DFT results

- A15 V<sub>3</sub>Sb: DFT-PBEsol cell volume V 115.6 Å³, number of atoms in the cell 8, volume per atom 14.45 Å³
- monoclinic titanium zirconium molybdenum silicide Ti<sub>2</sub>ZrMoSi<sub>4</sub> (Pm): PET-OMat-S (machine-learned potential) unit-cell volume (8 atoms) 122.9 Å³
- Hg2ZnTe2Cl2 (I212121): r²SCAN+rVV10 unit cell volume (Z = 4) 817.3 Å³, volume per atom 29.19 Å³
- HfZrI4Cl4 (P2): SevenNet-l3i5+D3(BJ) (machine-learned potential) unit-cell volume 340.8 Å³, number of formula units Z 1
- tetragonal AgZr<sub>6</sub>Al intermetallic (P4/mmm): BEEF-vdW volume of the unit cell 170.8 Å³, number of atoms in the cell 8, volume per atom 21.36 Å³
- monoclinic nickel platinum silicide NiPtSi<sub>2</sub> (P2<sub>1</sub>/m): DFT-r2SCAN unit cell volume (Z = 2) 108.2 Å³
- tetragonal Tl<sub>4</sub>GeBi<sub>2</sub>S (I-42m): DFT-r2SCAN conventional cell volume (16 atoms) 571.5 Å³
- monoclinic Sr<sub>2</sub>Sb<sub>2</sub>O<sub>2</sub>S<sub>3</sub> (C2/m): DFT-HSE06 volume of the unit cell (Z = 2) 395.7 Å³
- triclinic C<sub>12</sub>H<sub>14</sub>O<sub>10</sub> (P-1): r²SCAN+rVV10 volume of the unit cell 637.2 Å³, number of atoms in the cell 72
- stolzite (lead tungstate): vdW-DF2 unit cell volume (Z = 4) 398.2 Å³
- orthorhombic cesium mercury indium selenide CsHg<sub>2</sub>InSe<sub>4</sub> (I222): AM05 unit cell volume (Z = 2) 566.7 Å³
- orthorhombic LiCuBe intermetallic (Imma): DFT-PBE unit cell volume (12 atoms) 140.6 Å³
- hexagonal Au<sub>2</sub>AgBi intermetallic (P-6m2): PBE+D3(BJ) conventional cell volume (4 atoms) 91.32 Å³
- orthorhombic Ag<sub>2</sub>HgSiSeS<sub>3</sub> (Pmn2<sub>1</sub>): DFT-r2SCAN unit cell volume 369.6 Å³, number of formula units Z 2
- tetragonal indium aluminum nitride InAl<sub>4</sub>N<sub>5</sub> (I4/m): DFT-PBEsol conventional cell volume 184.6 Å³, number of formula units Z 2
- hexagonal ScRh<sub>3</sub> intermetallic (P6<sub>3</sub>/mmc): MACE-MPA-0 (machine-learned potential) cell volume V (8 atoms) 122.0 Å³